Simulation summary

## film of ScPt (110) on mercuric fluoride (110)
r²SCAN+rVV10 results
shortest interatomic distance across the interface: 1.88 angstrom
interfacial dipole: -1.81 eV

## film of 4H silicon carbide (0001)A on cubic zirconia (111)
r²SCAN+rVV10 results
work of interfacial separation: 3.29 J m⁻²
shortest interatomic distance across the interface: 1.69 angstrom
interfacial dipole: -1.66 eV

## MnP4O12 [P21]
r²SCAN+U and HSE06 results
wavenumber of the most intense infrared band: 924 cm-1
I_IR of the strongest band: 3484 km/mol
combined IR intensity of all vibrational modes: 16880 km/mol
frequency of the highest polar LO mode: 1373 cm-1

## Li3In3CrCl8 [C2/m]
r²SCAN+U results
saturation magnetisation μ_0M_s: 0.13 T

## BaY2O2 [I4/mmm]
PBEsol results
ΔE_f: -2.35 eV/atom

## MgPa2S5 [Pbam]
r2SCAN results
electron DOS effective mass: 1.3 mₑ
CB effective density of states at room temperature: 3.7e+19 cm^-3
energy difference from the first conduction band to the next with the same spin: 0.10 eV
effective mass of holes: 1.8 mₑ
m*_DOS,h: 2.5 mₑ
valence band effective density of states N_v at room temperature: 9.8e+19 cm^-3

## Rb3MgH5 [I4/mcm]
r2SCAN results
Rb c-axis RMS displacement at 298 K: 0.171 angstrom
square root of the mean-square displacement (MSD) of Rb along an axis normal to c at 298 K: 0.168 angstrom
Mg c-axis RMS displacement at 298 K: 0.130 angstrom
square root of the mean-square displacement (MSD) of Mg along an axis normal to c at 298 K: 0.153 angstrom
H c-axis RMS displacement at 298 K: 0.239 angstrom
square root of the mean-square displacement (MSD) of H along an axis normal to c at 298 K: 0.246 angstrom

## orthorhombic PrGaO3
HSE06 results
remark: 4f levels left out
calculated band-gap energy: 5.52 eV

## CsGdS2 [P63/mmc], neutral Cs vacancy defect, 32-site supercell
HSE06 results
remark: doubtful: the k-mesh, or the interpolation on it, may be too coarse
calculated maximum bandgap in the neighbourhood of the Fermi energy: 2.747 eV

## ZrSi2O6 [P-31m]
PBEsol results
mean long-wavelength refractive index: 2.057
extraordinary minus ordinary refractive index: 0.067

## Na2ZnSi2O6 [C2/c]
r2SCAN results
conduction-band effective mass: 0.48 mₑ

## Fr2ReF7 [C2/c]
r2SCAN results
magnetization M: 0.20 μ_B/atom

## film of antimony trisulfide (101) on copper germanium sulfide (010)
r²SCAN+rVV10 results
work of interfacial separation: 0.318 J m⁻²
shortest interatomic distance across the interface: 2.32 angstrom
interfacial dipole: -0.602 eV

## PtS2 [P-3m1]
r²SCAN+rVV10 results
electron affinity (EA) of a single layer: 4.62 eV
layer thickness d (between outermost atomic centres): 2.49 angstrom
layer strain upon isolation from the bulk: -0.8 %
center-to-center distance between adjacent layers in the bulk: 5.13 angstrom
distance of closest approach between atoms of different layers: 3.37 angstrom

## Zr2SbSe6 [C2/m]
r²SCAN+rVV10 results
imaginary dielectric function ε_2 (interband only) at 0.5 eV: 3.0
imaginary dielectric function ε_2 (interband only) at 0.75 eV: 5.2
imaginary dielectric function ε_2 (interband only) at 1 eV: 5.3
imaginary dielectric function ε_2 (interband only) at 1.25 eV: 8.1
imaginary dielectric function ε_2 (interband only) at 1.5 eV: 11
imaginary dielectric function ε_2 (interband only) at 2 eV: 6.3

## Au4Al [P213], (111) face, top layer 3 Au, then 3 Al
r2SCAN results
electron work function: 4.95 eV

## DyRh2Zn20 [Fd-3m]
r2SCAN results
EFG V_zz (Dy): 0.00 ×10²¹ V/m²
EFG V_zz (Rh): -5.66 ×10²¹ V/m²
EFG asymmetry parameter η at the Rh site: 0.00

## PbCo2(HPO3)3 [Cm]
HSE06 results
maximum magnitude of the atomic-sphere moment μ(Co): 2.66 μ_B

## BaCu2SnSeS3 [P1], mobile holes (h⁺)
HSE06 + spin-orbit coupling results
max. power factor/τ (Seebeck magnitude ≥ 100 μV/K, T = 300 K): 8.8 ×10¹⁰ W/(m K² s)

## MgTe3O8 [C2/c]
r2SCAN results
avg. Bader charge (Mg): 1.80 e
avg. Bader charge (Te): 2.78 e
avg. Bader charge (O): -1.27 e

## Zr4RhPt [I422]
r2SCAN results
Zr 4d PDOS at E_F (states/eV/Zr atom): 1.41
Rh 4d PDOS at E_F (states/eV/Rh atom): 0.44
Pt 5d PDOS at E_F (states/eV/Pt atom): 0.25

## Sr4Mg3In [P4/mmm]
r2SCAN results
Sr 4d PDOS at E_F (states/eV/Sr atom): 0.89
In 5s PDOS at E_F (states/eV/In atom): 0.041
In 5p PDOS at E_F (states/eV/In atom): 0.73

## 2H-MoS2 [P63/mmc], substitutional Gd impurity at the Mo site
HSE06 results
remark: further charges may be stable; 4f levels left out
(0/−) charge transition level above the VBM: 0.10 eV
(0/−) charge transition level below the CBM: 1.35 eV

## NaCdIrH6 [F-43m]
HSE06 results
ΔE_f: -0.27 eV/atom